{"compound": "Sr2Zn7Si", "space_group": "P-4m2", "method": "r2SCAN", "mean Bader basin volume (Sr) [Å³]": 18.9, "mean Bader basin volume (Zn) [Å³]": 19.4, "mean Bader basin volume (Si) [Å³]": 22.7}
{"compound": "tetragonal Ca3Pd5Zn2", "space_group": "P4/mbm", "method": "r2SCAN", "mean Bader basin volume (Ca) [Å³]": 13.5, "mean Bader basin volume (Pd) [Å³]": 24.4, "mean Bader basin volume (Zn) [Å³]": 13.5}
{"compound": "cubic GeRu2Zr", "space_group": "Fm-3m", "method": "r2SCAN", "mean Bader basin volume (Ru) [Å³]": 17.3, "mean Bader basin volume (Zr) [Å³]": 11.8, "mean Bader basin volume (Ge) [Å³]": 14.4}
{"compound": "triclinic C26H48Cl2P2Pd", "space_group": "P1", "method": "r²SCAN+rVV10", "mean Bader basin volume (Pd) [Å³]": 20.4, "mean Bader basin volume (C) [Å³]": 8.5, "mean Bader basin volume (P) [Å³]": 9.5, "mean Bader basin volume (H) [Å³]": 6.7, "mean Bader basin volume (Cl) [Å³]": 32.1}